| compound | space group | method | remark | result |
|---|---|---|---|---|
| body-centered cubic Ar | - | r²SCAN+D3(BJ) | - | volume of the unit cell (2 atoms) 76.11 Å³ |
| Ag₁₀GaAl₅F₂₈ | P-1, triclinic | r²SCAN+rVV10 | - | volume of the unit cell 542.5 Å³; number of formula units Z 1 |
| MgZnO₂ | R-3m, rhombohedral | PBE+D3(BJ) | - | cell volume (hexagonal axes, 12 atoms) 116.0 Å³ |
| Sr(OH)₂·H₂O | Pmc2₁, orthorhombic | r²SCAN+rVV10 | - | conventional cell volume (16 atoms) 145.6 Å³ |
| GeHf₂N₄ | Pm, monoclinic | PBEsol | - | cell volume (14 atoms) 208.7 Å³; volume per atom 14.91 Å³ |
| BeMg₃Se₄ | R3m, rhombohedral | r²SCAN | - | unit cell volume (hexagonal axes, Z = 3) 575.2 Å³ |
| WO3 | P4/nmm | HSE06 | - | unit cell volume 111.1 Å³; number of formula units Z 2; volume per atom 13.89 Å³ |
| NaLa₂TlSe₄ | P2/m, monoclinic | HSE06 | - | volume of the conventional unit cell (Z = 1) 247.0 Å³; volume per atom 30.87 Å³ |
| SrLu₂O₄ | Fd-3m, cubic | SOGGA | - | unit cell volume 875.1 Å³; number of formula units Z 8; volume per atom 15.63 Å³ |
| Ti₄Pd₃Pt | Fmm2, orthorhombic | EAM (force field) | - | unit cell volume 527.8 Å³; number of atoms in the cell 32 |
| KB2PO6 | Cc | r²SCAN | - | cell volume V (Z = 4) 450.0 Å³; volume per atom 11.25 Å³ |
| NbW₃Se₈ | Pmm2, orthorhombic | r²SCAN+D3(BJ) | - | unit cell volume (Z = 1) 250.0 Å³ |
| MgHfRuCu | F-43m, cubic | r²SCAN | - | unit cell volume 253.3 Å³; number of formula units Z 4; volume per atom 15.83 Å³ |
| CsLiZrF₆ | P312, trigonal | HSE06 | - | conventional cell volume 171.0 Å³; number of atoms in the cell 9 |
| Cd2Au2S3 | P-6m2 | r²SCAN | - | unit cell volume (7 atoms) 176.3 Å³; volume per atom 25.19 Å³ |
| KOsBr₅ | Cmmm, orthorhombic | r²SCAN | - | unit cell volume 531.9 Å³; number of formula units Z 2 |
| orthorhombic LaFeO₃ | Pnma, orthorhombic | r²SCANh | - | unit cell volume 241.6 Å³; number of atoms in the cell 20 |
| LiZnSnSbO₆ | R3, rhombohedral | r²SCAN+rVV10 | - | unit-cell volume (hexagonal axes, 30 atoms) 333.3 Å³ |
| Cs2PtCl4 | P4/mmm | revPBE | - | volume of the unit cell 298.4 Å³; number of atoms in the cell 7 |
| Sr₂Rh₄PtB₄ | Fmmm, orthorhombic | r²SCAN | - | volume of the unit cell (Z = 4) 632.7 Å³; volume per atom 14.38 Å³ |
| TaSi₆C₅Ge₂ | R3m, rhombohedral | rev-vdW-DF2 | - | unit-cell volume (hexagonal axes) 568.2 Å³; number of formula units Z 3 |
| chalcopyrite LiGaTe₂ | - | PBE | - | cell volume V (16 atoms) 491.8 Å³ |
| alpha-PtO₂ | P6₃mc, hexagonal | r²SCAN+rVV10 | - | cell volume 69.42 Å³; number of formula units Z 2 |
| CrRu2 | P63/mmc | PET-OMat-S (machine-learned potential) | - | volume of the unit cell (6 atoms) 79.41 Å³; volume per atom 13.23 Å³ |
| LaCo₂BGe | I4mm, tetragonal | MACE-MPA-0 (machine-learned potential) | - | cell volume V (10 atoms) 156.4 Å³ |
| Ca2BiI | R-3m | r²SCAN | - | conventional cell volume (hexagonal axes) 431.4 Å³; number of atoms in the cell 12 |
| C4H8I4Sn | P-421c | MACE-MPA-0+D3(BJ) (machine-learned potential) | doubtful: it relaxed to a cell whose proportions differ from the given one's by over 8% | volume of the unit cell 626.2 Å³; number of atoms in the cell 34 |
| Tl₄Ta₂S₁₁ | P-1, triclinic | revTPSS | - | unit-cell volume (Z = 2) 900.0 Å³; volume per atom 26.47 Å³ |
| Cu₂AuBi | F-43m, cubic | SCAN | - | cell volume V (Z = 4) 280.7 Å³; volume per atom 17.54 Å³ |
| AlGaPAs | Fmm2, orthorhombic | PBEsol | - | unit cell volume 1376 Å³; number of formula units Z 16 |
| HfW₂TiSi₄ | Pm, monoclinic | r²SCAN | - | unit-cell volume 239.5 Å³; number of formula units Z 2 |
| Ca₃Au₂In₄ | C2/m, monoclinic | r²SCAN | - | volume of the conventional unit cell 454.9 Å³; number of atoms in the cell 18 |